formula  symmetry  system  functional  remark  result
Ba₂InTaO₆ (barium indium tantalate)  Fm-3m, no. 225  Pm_In center, at the chemical potential limit most favorable to the defect  r²SCAN with HSE06 band edges  further charges may be stable  formation energy with the Fermi level at midgap 0.43 eV
CuInMgTe₃  Cm, no. 8  -  r²SCAN+rVV10 shifted to the HSE06 gap  -  calculated energy difference ΔE (absorption onset minus band gap) 0.12 eV; direct optical absorption onset E_onset at 10 μm⁻¹ 2.17 eV; direct absorption coefficient at 589 nm 9.3 per μm; photovoltaic efficiency limit of a 0.5 μm film from direct optical transitions 28.9 %